| compound | space group | functional | interband absorption onset energy [eV] | solar-weighted absorptance of an optically thick sample [%] | daylight transmission at 10 nm thickness [%] | spectral width of the indefinite-permittivity range [eV] | avg. Im ε_inter for λ from 800 to 2500 nm |
|---|---|---|---|---|---|---|---|
| hexagonal rubidium americium oxide RbAmO2 | P6_3/mmc, No. 194 | r2SCAN meta-GGA | 0.76 | 85 | 84 | 0.00 | 1.8 |
| trigonal Mo2TiSe2S4 | P3m1, No. 156 | r2SCAN+rVV10 | 0.41 | 64 | 41 | 0.00 | 6.2 |